r2SCAN predicts that Mg5Au2Zn (space group Pbam) has an Au 5d projected DOS at the Fermi level (states/eV per Au atom) of 0.035 and a Zn 3d projected DOS at the Fermi level (states/eV per Zn atom) of 0.004.

r2SCAN gives Al1 Ni6 Sn1 (space group #123) a Ni 3d projected DOS at the Fermi level (states/eV per Ni atom) of 0.43, an Al 3p projected DOS at the Fermi level (states/eV per Al atom) of 0.12, a Sn 5s projected DOS at the Fermi level (states/eV per Sn atom) of 0.073 and a Sn 5p projected DOS at the Fermi level (states/eV per Sn atom) of 0.17.

r2SCAN predicts that Ge2 Ni1 Pt1 Sr1 (space group #119) has a Sr 4d projected DOS at the Fermi level (states/eV per Sr atom) of 0.43, a Ni 3d projected DOS at the Fermi level (states/eV per Ni atom) of 0.88, a Pt 5d projected DOS at the Fermi level (states/eV per Pt atom) of 0.45, a Ge 4s projected DOS at the Fermi level (states/eV per Ge atom) of 0.052 and a Ge 4p projected DOS at the Fermi level (states/eV per Ge atom) of 0.44.

r2SCAN predicts that Nb1 W5 (space group #65) has a Nb 4d projected DOS at the Fermi level (states/eV per Nb atom) of 0.26 and a W 5d projected DOS at the Fermi level (states/eV per W atom) of 0.28.

r²SCAN+U gives BiFeSbO6 (space group P312) a Bi 6s projected DOS at the Fermi level (states/eV per Bi atom) of 0.24, a Bi 6p projected DOS at the Fermi level (states/eV per Bi atom) of 0.010, a Fe 3d projected DOS at the Fermi level (states/eV per Fe atom) of 0.081, a Sb 5s projected DOS at the Fermi level (states/eV per Sb atom) of 0.005, a Sb 5p projected DOS at the Fermi level (states/eV per Sb atom) of 0.012 and an O 2p projected DOS at the Fermi level (states/eV per O atom) of 0.14.

r2SCAN predicts that Nb1 Pt9 Zn2 (space group #123) has a Nb 4d projected DOS at the Fermi level (states/eV per Nb atom) of 0.34, a Pt 5d projected DOS at the Fermi level (states/eV per Pt atom) of 0.75 and a Zn 3d projected DOS at the Fermi level (states/eV per Zn atom) of 0.010.

r2SCAN gives Ge1 Ni2 Zn3 (space group #227) a Ni 3d projected DOS at the Fermi level (states/eV per Ni atom) of 0.40, a Zn 3d projected DOS at the Fermi level (states/eV per Zn atom) of 0.008, a Ge 4s projected DOS at the Fermi level (states/eV per Ge atom) of 0.034 and a Ge 4p projected DOS at the Fermi level (states/eV per Ge atom) of 0.45.

r2SCAN gives Ca2 Pd1 Pt3 Sb4 (space group #115) a Ca 3d projected DOS at the Fermi level (states/eV per Ca atom) of 0.27, a Pd 4d projected DOS at the Fermi level (states/eV per Pd atom) of 0.36, a Pt 5d projected DOS at the Fermi level (states/eV per Pt atom) of 0.31, a Sb 5s projected DOS at the Fermi level (states/eV per Sb atom) of 0.069 and a Sb 5p projected DOS at the Fermi level (states/eV per Sb atom) of 0.44.

r2SCAN gives Bi1 Eu1 O5 V1 (space group #2) a Eu 5d projected DOS at the Fermi level (states/eV per Eu atom) of 0.019, a Eu 4f projected DOS at the Fermi level (states/eV per Eu atom) of 2.60, a Bi 6s projected DOS at the Fermi level (states/eV per Bi atom) of 0.001, a Bi 6p projected DOS at the Fermi level (states/eV per Bi atom) of 0.079, a V 3d projected DOS at the Fermi level (states/eV per V atom) of 0.42 and an O 2p projected DOS at the Fermi level (states/eV per O atom) of 0.034.

r2SCAN predicts that Fe5 Ni3 (space group #69) has a Fe 3d projected DOS at the Fermi level (states/eV per Fe atom) of 0.58 and a Ni 3d projected DOS at the Fermi level (states/eV per Ni atom) of 0.47.

r2SCAN predicts that Sc2Ni2Ga (space group Immm) has a Sc 3d projected DOS at the Fermi level (states/eV per Sc atom) of 0.56, a Ni 3d projected DOS at the Fermi level (states/eV per Ni atom) of 0.42, a Ga 4s projected DOS at the Fermi level (states/eV per Ga atom) of 0.020 and a Ga 4p projected DOS at the Fermi level (states/eV per Ga atom) of 0.59.

r2SCAN gives As1 Mg1 Ru1 (space group #62) a Ru 4d projected DOS at the Fermi level (states/eV per Ru atom) of 0.84, an As 4s projected DOS at the Fermi level (states/eV per As atom) of 0.038 and an As 4p projected DOS at the Fermi level (states/eV per As atom) of 0.28.

r2SCAN gives N1 P3 Se3 Y8 (space group #166) an Y 4d projected DOS at the Fermi level (states/eV per Y atom) of 0.79, a P 3p projected DOS at the Fermi level (states/eV per P atom) of 0.088, a N 2p projected DOS at the Fermi level (states/eV per N atom) of 0.040 and a Se 4p projected DOS at the Fermi level (states/eV per Se atom) of 0.081.

r2SCAN predicts that FeCoP6 (space group C2/m) has a Fe 3d projected DOS at the Fermi level (states/eV per Fe atom) of 0.18, a Co 3d projected DOS at the Fermi level (states/eV per Co atom) of 0.031 and a P 3p projected DOS at the Fermi level (states/eV per P atom) of 0.027.

r2SCAN predicts that Ir2 Mg1 Nb1 (space group #123) has a Nb 4d projected DOS at the Fermi level (states/eV per Nb atom) of 1.20 and an Ir 5d projected DOS at the Fermi level (states/eV per Ir atom) of 0.49.

r2SCAN gives Al3 Mg1 Ni2 (space group #123) a Ni 3d projected DOS at the Fermi level (states/eV per Ni atom) of 0.38 and an Al 3p projected DOS at the Fermi level (states/eV per Al atom) of 0.31.

r2SCAN gives MgGa12Al6 (space group R-3m) a Ga 4s projected DOS at the Fermi level (states/eV per Ga atom) of 0.079, a Ga 4p projected DOS at the Fermi level (states/eV per Ga atom) of 0.30 and an Al 3p projected DOS at the Fermi level (states/eV per Al atom) of 0.18.

r2SCAN gives Sc6CSe2 (space group P21/c) a Sc 3d projected DOS at the Fermi level (states/eV per Sc atom) of 1.10, a C 2p projected DOS at the Fermi level (states/eV per C atom) of 0.15 and a Se 4p projected DOS at the Fermi level (states/eV per Se atom) of 0.054.

r2SCAN predicts that Ag3 As2 Sr1 (space group #12) has a Sr 4d projected DOS at the Fermi level (states/eV per Sr atom) of 0.14, an Ag 4d projected DOS at the Fermi level (states/eV per Ag atom) of 0.052, an As 4s projected DOS at the Fermi level (states/eV per As atom) of 0.036 and an As 4p projected DOS at the Fermi level (states/eV per As atom) of 0.36.

r²SCAN+rVV10 predicts that La1 Sc1 Te3 Y1 (space group #11) has a La 5d projected DOS at the Fermi level (states/eV per La atom) of 0.39, a La 4f projected DOS at the Fermi level (states/eV per La atom) of 0.12, an Y 4d projected DOS at the Fermi level (states/eV per Y atom) of 0.70, a Sc 3d projected DOS at the Fermi level (states/eV per Sc atom) of 0.89, a Te 5s projected DOS at the Fermi level (states/eV per Te atom) of 0.005 and a Te 5p projected DOS at the Fermi level (states/eV per Te atom) of 0.093.

r2SCAN gives La2PdZn7 (space group P-4m2) a La 5d projected DOS at the Fermi level (states/eV per La atom) of 1.51, a La 4f projected DOS at the Fermi level (states/eV per La atom) of 0.12, a Pd 4d projected DOS at the Fermi level (states/eV per Pd atom) of 0.20 and a Zn 3d projected DOS at the Fermi level (states/eV per Zn atom) of 0.011.

r2SCAN gives Co5 Ga1 (space group #12) a Co 3d projected DOS at the Fermi level (states/eV per Co atom) of 0.76, a Ga 4s projected DOS at the Fermi level (states/eV per Ga atom) of 0.044 and a Ga 4p projected DOS at the Fermi level (states/eV per Ga atom) of 0.25.

r2SCAN predicts that P1 Sn3 Zr5 (space group #193) has a Zr 4d projected DOS at the Fermi level (states/eV per Zr atom) of 0.63, a Sn 5s projected DOS at the Fermi level (states/eV per Sn atom) of 0.006, a Sn 5p projected DOS at the Fermi level (states/eV per Sn atom) of 0.095 and a P 3p projected DOS at the Fermi level (states/eV per P atom) of 0.18.

r2SCAN gives Ir2 Mg2 Si1 (space group #71) an Ir 5d projected DOS at the Fermi level (states/eV per Ir atom) of 0.42 and a Si 3p projected DOS at the Fermi level (states/eV per Si atom) of 0.26.

r²SCAN+U gives Ce4 O9 Th1 (space group #82) a Ce 5d projected DOS at the Fermi level (states/eV per Ce atom) of 0.049, a Ce 4f projected DOS at the Fermi level (states/eV per Ce atom) of 4.46, a Th 6d projected DOS at the Fermi level (states/eV per Th atom) of 0.023, a Th 5f projected DOS at the Fermi level (states/eV per Th atom) of 0.028 and an O 2p projected DOS at the Fermi level (states/eV per O atom) of 0.041.

r2SCAN predicts that Ca1 Ga4 Pd1 (space group #63) has a Ca 3d projected DOS at the Fermi level (states/eV per Ca atom) of 0.27, a Pd 4d projected DOS at the Fermi level (states/eV per Pd atom) of 0.17, a Ga 4s projected DOS at the Fermi level (states/eV per Ga atom) of 0.059 and a Ga 4p projected DOS at the Fermi level (states/eV per Ga atom) of 0.27.

r²SCAN+rVV10 predicts that La2PtSe (space group R-3m) has a La 5d projected DOS at the Fermi level (states/eV per La atom) of 0.61, a La 4f projected DOS at the Fermi level (states/eV per La atom) of 0.068, a Pt 5d projected DOS at the Fermi level (states/eV per Pt atom) of 0.050 and a Se 4p projected DOS at the Fermi level (states/eV per Se atom) of 0.061.

r²SCAN+rVV10 gives Ag2 Au1 Ge1 Te4 (space group #121) an Ag 4d projected DOS at the Fermi level (states/eV per Ag atom) of 0.21, an Au 5d projected DOS at the Fermi level (states/eV per Au atom) of 0.32, a Ge 4s projected DOS at the Fermi level (states/eV per Ge atom) of 0.016, a Ge 4p projected DOS at the Fermi level (states/eV per Ge atom) of 0.052, a Te 5s projected DOS at the Fermi level (states/eV per Te atom) of 0.005 and a Te 5p projected DOS at the Fermi level (states/eV per Te atom) of 0.72.

r2SCAN predicts that Au3 La3 Mg2 Sn1 (space group #38) has a La 5d projected DOS at the Fermi level (states/eV per La atom) of 0.87, a La 4f projected DOS at the Fermi level (states/eV per La atom) of 0.097, an Au 5d projected DOS at the Fermi level (states/eV per Au atom) of 0.048, a Sn 5s projected DOS at the Fermi level (states/eV per Sn atom) of 0.019 and a Sn 5p projected DOS at the Fermi level (states/eV per Sn atom) of 0.28.

r2SCAN gives tetragonal Ni12P5 a Ni 3d projected DOS at the Fermi level (states/eV per Ni atom) of 0.56 and a P 3p projected DOS at the Fermi level (states/eV per P atom) of 0.35.

r2SCAN predicts that TaWIr6 (space group P4/mmm) has a Ta 5d projected DOS at the Fermi level (states/eV per Ta atom) of 0.26, a W 5d projected DOS at the Fermi level (states/eV per W atom) of 0.42 and an Ir 5d projected DOS at the Fermi level (states/eV per Ir atom) of 0.36.

r2SCAN gives CoZn (space group Pmma) a Co 3d projected DOS at the Fermi level (states/eV per Co atom) of 1.12 and a Zn 3d projected DOS at the Fermi level (states/eV per Zn atom) of 0.013.